Calculated properties

formula, symmetry, case, theory, remark, result
orthorhombic GeSc2S2Te2, #44, uniaxial [010] strain of +1.5%, PBE0, -, calculated band gap 0.76 eV
monoclinic CuLaCsO3, #12, -, DFT-HSE06, -, calculated band gap 3.04 eV
monoclinic TiVZr2Si4, #6, -, MACE-MPA-0 (machine-learned potential), -, bulk modulus B 140 GPa
tetragonal TaBa2O4, #139, -, DFT-r2SCAN, -, lowest ω_opt(Γ) (< 0 if imaginary) 93.67 1/cm
Hf5Ge3(10-10) (P6_3/mcm)/CdTe(110) (F-43m) interface, -, -, r²SCAN+rVV10 with HSE06 band edges, this method failed a lab check: a barrier's change between two metals on one substrate, ΦBn -0.0155 eV; ΦBp 1.31 eV
BiAuIn4Se8, R3m, -, r²SCAN+rVV10, -, rate of change of the band gap with pressure 7.5 meV/GPa; calculated band-gap deformation potential dE_g/d ln V -0.47 eV; calculated change in the smallest direct energy gap per unit volumetric strain -1.24 eV; K 63.0 GPa
monoclinic TmRbP4O12, #14, "oxygen vacancy, 4e (0.16, 0.71, 0.1)", DD-RSH-CAM, 4f levels left out, ε(+2/+1) − Ev 3.55 eV; Ec − ε(+2/+1) 6.75 eV; ε(+1/0) − Ev 3.93 eV; Ec − ε(+1/0) 6.37 eV; ε(0/−1) − Ev 8.48 eV; Ec − ε(0/−1) 1.81 eV
cubic niobium iron antimonide, #216, -, DFT-r2SCAN, -, main Raman peak position 209 1/cm; percentage of the total Raman spectral area in the strongest line 73; absolute Raman scattering efficiency of the strongest line 9600 ×10⁻⁹ per cm per sr; total Raman scattering efficiency S 13000 ×10⁻⁹ per cm per sr; ⟨ε∞⟩ 22.03
orthorhombic Pd3Cs2S4, #69, -, r²SCAN+rVV10 shifted to the HSE06 gap, -, calculated absorption onset relative to the band gap 0.14 eV; direct optical absorption onset E_onset at 10 μm⁻¹ 2.72 eV; direct optical absorption coefficient α at λ = 589 nm 0.00 per μm; ideal solar conversion efficiency of a 0.5 micron thick PV cell without phonon-assisted absorption 11.7 %
TbMo6Se8, R-3, -, DFT-r2SCAN, -, bulk modulus B 80 GPa
hexagonal Ir3LaB2, #191, -, DFT-r2SCAN, -, middle principal plasma frequency normalised by the highest 0.67; integrated solar absorptance A_sol of an optically flat surface 47 %; luminous transmittance in daylight (10 nm film) 22 %; plasmonic quality factor −ε1/ε2 at 633 nm 0.00; reflectance at 633 nm 55 %; reflectance contrast between polarisations at 633 nm 8 points
SrS2(100) (I4/mcm) on top of TaON(111) (P2_1/c), -, -, r²SCAN+rVV10 with HSE06 band edges, -, valence-band offset (SrS2 minus TaON) 1.87 eV; conduction-band offset (SrS2 minus TaON) 1.17 eV
monoclinic BiTe2, #12, -, r²SCAN+D3(BJ), -, a-axis length 18.30 Å; lattice parameter b 4.433 Å; c-axis lattice parameter 13.24 Å
rhombohedral CdNa4P2, #166, -, r²SCAN+rVV10, -, Δa/a0 in percent at a ΔV/V0 of 1% 0.37; percent expansion of the c axis for 1% volume expansion 0.27
orthorhombic Sr3O6P, #36, -, r²SCAN and HSE06, -, "largest thickness-shear coupling k² 1.7 %; maximum e31,f of a clamped film 0.28 C m⁻²; highest figure of merit for piezoelectric energy harvesting 0.87 GPa"
monoclinic VTi5C6, #12, -, DFT-r2SCAN, -, volume-specific absorption cross-section σ_abs/V of a small sphere in H₂O (400–700 nm) 10 μm²/μm³; volume-specific absorption cross-section σ_abs/V of a small sphere in H₂O (700–1350 nm) 5.1 μm²/μm³
orthorhombic GaRu2Y2, #71, -, DFT-r2SCAN, -, enthalpy of formation -0.50 eV atom⁻¹
monoclinic TcTlH2Cl8, #12, -, r²SCAN+rVV10, -, electron effective mass along c 1.8 m0; effective electron mass in the b direction 6.1 m0; effective mass of electrons normal to the (100) plane 19 m0
tetragonal GaZn2Co5B2, #127, -, DFT-r2SCAN, -, volume-specific absorption cross-section σ_abs/V of a small sphere in H₂O (400–700 nm) 20 μm²/μm³; volume-specific absorption cross-section σ_abs/V of a small sphere in H₂O (700–1350 nm) 6.1 μm²/μm³
rhombohedral Sn2Ga3, #166, -, DFT-r2SCAN, -, principal component of the electric field gradient at the tin site -3.10 ×10²¹ V/m²; ηQ(Sn) 0.00
Nb4ZnGeC2, P-6m2, -, DFT-r2SCAN, -, intensity reflection coefficient at 450 nm 45 %; intensity reflection coefficient at 550 nm 50 %; intensity reflection coefficient at 633 nm 51 %; intensity reflection coefficient at 650 nm 50 %
amorphous Al42Si33Sr25 oxide, -, -, r²SCAN+rVV10, a learned potential made the glass, mass density (ρ) 3.159 g/cm^3; Young's modulus (Y) 77.387 GPa; average cation CN 4.753; bond length (mean) 2.033 Å; formation energy per atom -3.198 eV atom⁻¹
ScSb(100) (Fm-3m) deposited on AuSn4(010) (Ccce), -, -, r²SCAN+rVV10, -, work per unit area to separate the interface into two free surfaces 0.65 J/m2; shortest distance across the interface 2.90 Å; contact potential -0.04 eV
orthorhombic UTl2S4, #55, -, r²SCAN+rVV10, -, average volume per atom 27.4 Å3/atom
tetragonal MnBaSb2, #129, -, PBEsol+DMFT, -, maximum long-time d-shell magnetic moment in the paramagnetic phase 4.704 μB; largest instantaneous d-shell magnetic moment 4.737 μB
monoclinic NiCaGe2O6, #15, -, r²SCAN+U, -, Néel temperature 13 K; mean-field estimate of the ordering temperature 19 K; paramagnetic Curie–Weiss temperature -5.3 K; magnon bandwidth W 6.6 meV; highest magnon speed 2.3 km/s; velocity of the slowest spin waves 1.1 km/s
monoclinic Sc5GeS5(1 0 0) slab, #12, 11.0 Å thick film, DFT-HSE06, doubtful: it includes the strain energy of another functional's geometry, surface energy per unit area 1.56 J/m2
O-phase AlNbTi2(1 1 0) slab, -, -, DFT-r2SCAN, -, workfunction 4.02 eV
orthorhombic palladium(II) selenite, #62, -, DFT-r2SCAN, -, high-frequency edge of the phonon DOS 854 1/cm; highest Γ-point LO phonon wavenumber 854 1/cm; centroid of the phonon DOS 356 1/cm; Debye temperature from the mean phonon frequency 683 K; largest gap in the vibrational density of states (VDOS) 116 1/cm; zero-point energy (ZPE) 66.2 meV per atom
V5Fe3, Cmmm, -, PET-OMat-S (machine-learned potential), -, average volume per atom 12.1 Å3/atom
trigonal FeLaTeO6, #163, temperature: 600 K, r²SCAN+U, -, phonon thermal conductivity 3.1 W/(m·K); lattice thermal conductivity κ_pure of isotopically pure material 3.1 W/(m·K); κ_lat (grain size 100 nm) 2.7 W/(m·K); lattice thermal diffusivity αL 1.1 mm²/s; CV/V 2.81 MJ/(m³ K); heat-capacity-weighted anharmonic phonon linewidth as a percentage of frequency 3.2
BaCoNiAs2, I-4m2, -, DFT-r2SCAN, -, stiffness matrix element C11 143 GPa; stiffness matrix element C12 19.5 GPa; stiffness matrix element C13 59.6 GPa; stiffness matrix element C33 92.8 GPa; stiffness matrix element C44 45.2 GPa; stiffness matrix element C66 36.6 GPa